Calculated properties

Compound & Space group & Functional & Remark & Net magnetic moment [μB per formula unit] \\
\hline
LuGa3O6 & Aea2 & DFT-r2SCAN & - & 0.00 \\
Cs2MnTe2 & Ibam & WC & other calculations of this phase find no net moment & 5.0 \\
VS2 & R-3m & r²SCAN+rVV10 & - & 0.97 \\
Ca3Ga2Ge4O14 & C2 & DFT-HSE06 & - & 0.00 \\
Co2Mn3O8 & Pmn2_1 & r²SCAN+U & - & 3.00 \\
LaBiO4 & P2/c & DFT-r2SCAN & - & 0.00 \\
EuRhTl2Si2 & Imma & PBE+U & another spin order may be lower & 7.39 \\
Co3Ni2Al5 & R-3m & DFT-r2SCAN & - & 2.79 \\
Cs4KZn3F12 & Im-3m & DFT-r2SCAN & - & 1.0 \\
RhCuAl2 & P4/mmm & DFT-r2SCAN & - & 0.00 \\
U3Ru4P4 & Immm & DFT-r2SCAN & - & 0.00 \\
TiP2 & P-62m & DFT-r2SCAN & - & 0.00 \\
VPtTe4 & P2/m & PBEsol+SOC & other calculations of this phase find no net moment & 1.63 \\
InNbWN4 & P4122 & DFT-r2SCAN & - & 0.00 \\
Sr2Ru5B4 & Fmmm & DFT-r2SCAN & - & 0.00 \\
La2GaAlO6 & C2/m & r²SCAN+U & - & 0.00 \\